First-principles data

FeNiP in P4/nmm, #129 by DFT (r2SCAN) → mean Bader charge on iron atoms 0.65 e, mean Bader charge on nickel atoms 0.07 e, mean Bader charge on phosphorus atoms -0.73 e
Li6O7Ti2 in P-1, #2 by DFT (r2SCAN) → mean Bader charge on lithium atoms 0.89 e, mean Bader charge on titanium atoms 2.30 e, mean Bader charge on oxygen atoms -1.42 e
CaGe6Na2O14 in C2, #5 by DFT (r2SCAN) → mean Bader charge on sodium atoms 0.90 e, mean Bader charge on calcium atoms 1.66 e, mean Bader charge on germanium atoms 2.49 e, mean Bader charge on oxygen atoms -1.31 e
AgO6SbSr3 in R-3c, #167 by DFT (r2SCAN) → mean Bader charge on silver atoms 0.52 e, mean Bader charge on strontium atoms 1.61 e, mean Bader charge on antimony atoms 2.94 e, mean Bader charge on oxygen atoms -1.38 e